Calculated properties

| formula | space group | method | convex hull distance ΔE$_{hull}$ [meV atom⁻¹] | cohesive energy (E$_{coh}$) [eV atom⁻¹] | DOS at E$_F$ [per eV per atom] | band value of the electronic specific heat coefficient [mJ/(mol K²)] | theoretical density [g cm⁻³] |
|---|---|---|---|---|---|---|---|
| Co$_2$PdSc$_5$ | I4/mcm, tetragonal | r2SCAN | 55 | 4.55 | 0.73 | 13.76 | 4.97 |